Q: What does r2SCAN+rVV10 give for defect chalcopyrite CdIn2Se4 (space group I-4)?
A: The highest hole effective mass in any crystal direction is 0.83 m_e, the energy separation to the next band at the valence band maximum is 0.00 eV, the minimum energy separation to the next conduction band for states near the CBM is 1.70 eV, the minimum splitting between the top two valence bands near the VBM is 0.00 eV and the average effective mass of the heavier carrier is 0.78 m_e.

Q: What does r2SCAN+D4 give for trigonal CdSbBr2 (space group P-3m1, #164) (remark: or more)?
A: The highest hole effective mass in any crystal direction is 50 m_e.

Q: What does r²SCAN give for tetragonal Zn4CsP3 (space group P4/mmm, #123)?
A: The highest hole effective mass in any crystal direction is 3.58 m_e, the energy separation to the next band at the valence band maximum is 0.00 eV, the minimum energy separation to the next conduction band for states near the CBM is 1.13 eV, the minimum splitting between the top two valence bands near the VBM is 0.00 eV and the average effective mass of the heavier carrier is 0.65 m_e.

Q: What does r2SCAN+rVV10 give for Rb2NaScCl6 (space group Fm-3m)?
A: The highest hole effective mass in any crystal direction is 2.13 m_e, the energy separation to the next band at the valence band maximum is 0.00 eV, the minimum energy separation to the next conduction band for states near the CBM is 0.00 eV, the minimum splitting between the top two valence bands near the VBM is 0.00 eV, the abs(E_c↑ − E_c↓) is 0.00 eV and the magnitude of the exchange splitting of the valence band edge is 0.00 eV.

Q: What does r2SCAN+rVV10 give for Rb2AgInBr6 (space group Fm-3m)?
A: The highest hole effective mass in any crystal direction is 0.62 m_e, the energy separation to the next band at the valence band maximum is 0.00 eV, the minimum energy separation to the next conduction band for states near the CBM is 3.67 eV, the minimum splitting between the top two valence bands near the VBM is 0.00 eV, the heaviest directional mass among electrons and holes is 0.62 m_e and the max(m*_DOS,e, m*_DOS,h) is 3.87 m_e.

Q: What does r²SCAN give for pyroxene ZnCaGe2O6?
A: The highest hole effective mass in any crystal direction is 9.67 m_e, the energy separation to the next band at the valence band maximum is 0.08 eV, the minimum energy separation to the next conduction band for states near the CBM is 2.24 eV, the minimum splitting between the top two valence bands near the VBM is 0.00 eV, the abs(E_c↑ − E_c↓) is 0.00 eV and the magnitude of the exchange splitting of the valence band edge is 0.00 eV.

Task: estimate the a calculation of effective masses (r2SCAN on HSE06+D3's structure, without spin-orbit coupling) result for monoclinic Lu2Br2Cl (space group C2/m, #12) (remark: or more).
Answer: highest hole effective mass in any crystal direction 50 m_e

Task: estimate the r²SCAN result for CuAuI2 (space group Pccm).
Answer: highest hole effective mass in any crystal direction 2.01 m_e, energy separation to the next band at the valence band maximum 0.25 eV, minimum energy separation to the next conduction band for states near the CBM 0.46 eV, minimum splitting between the top two valence bands near the VBM 0.20 eV and mean in-plane m_e* (r²SCAN) 0.24 m_e

Task: estimate the r2SCAN+rVV10 result for TlSbS2 (space group P21/c).
Answer: highest hole effective mass in any crystal direction 1.32 m_e, energy separation to the next band at the valence band maximum 0.33 eV, minimum energy separation to the next conduction band for states near the CBM 0.00 eV, minimum splitting between the top two valence bands near the VBM 0.26 eV and heaviest directional mass among electrons and holes 1.32 m_e

Q: What does r2SCAN+rVV10 give for HgNiBr4 (space group R-3m)?
A: The highest hole effective mass in any crystal direction is 11.97 m_e, the energy separation to the next band at the valence band maximum is 0.00 eV, the minimum energy separation to the next conduction band for states near the CBM is 0.13 eV and the minimum splitting between the top two valence bands near the VBM is 0.00 eV.

Q: What does r2SCAN+rVV10 give for Ag3CuBr4 (space group Pm-3m)?
A: The highest hole effective mass in any crystal direction is 1.18 m_e, the energy separation to the next band at the valence band maximum is 0.00 eV, the minimum energy separation to the next conduction band for states near the CBM is 0.56 eV, the minimum splitting between the top two valence bands near the VBM is 0.00 eV, the heaviest directional mass among electrons and holes is 1.18 m_e and the max(m*_DOS,e, m*_DOS,h) is 3.74 m_e.

Q: What does r²SCAN give for B-V2O5 (space group C2/c, #15)?
A: The highest hole effective mass in any crystal direction is 4.32 m_e, the energy separation to the next band at the valence band maximum is 0.48 eV, the minimum energy separation to the next conduction band for states near the CBM is 0.16 eV, the minimum splitting between the top two valence bands near the VBM is 0.18 eV and the conduction-band complexity factor is 3.9.

Task: estimate the a calculation of effective masses (r2SCAN on HSE06+D3's structure, without spin-orbit coupling) result for orthorhombic Zn2SeBr2 (space group Cmc2_1, #36) (remark: or more).
Answer: highest hole effective mass in any crystal direction 50 m_e

Q: What does r2SCAN+rVV10 give for triclinic NbS2Br2 (space group P-1, #2)?
A: The highest hole effective mass in any crystal direction is 10.21 m_e, the energy separation to the next band at the valence band maximum is 1.12 eV, the minimum energy separation to the next conduction band for states near the CBM is 0.44 eV, the minimum splitting between the top two valence bands near the VBM is 0.74 eV, the electron effective mass along the lightest in-plane direction is 0.72 m_e and the ratio of maximum to minimum in-plane electron effective mass is 2.5.

Q: What does r²SCAN give for Lu3GaO6 (space group Cmc21)?
A: The highest hole effective mass in any crystal direction is 27.11 m_e, the energy separation to the next band at the valence band maximum is 0.10 eV, the minimum energy separation to the next conduction band for states near the CBM is 1.29 eV, the minimum splitting between the top two valence bands near the VBM is 0.00 eV, the abs(E_c↑ − E_c↓) is 0.00 eV and the magnitude of the exchange splitting of the valence band edge is 0.00 eV.

Task: estimate the r2SCAN+rVV10 result for InGaSe2 (space group R3m).
Answer: highest hole effective mass in any crystal direction 1.71 m_e, energy separation to the next band at the valence band maximum 0.95 eV, minimum energy separation to the next conduction band for states near the CBM 1.81 eV, minimum splitting between the top two valence bands near the VBM 0.86 eV and avg. intralayer electron eff. mass 0.14 m_e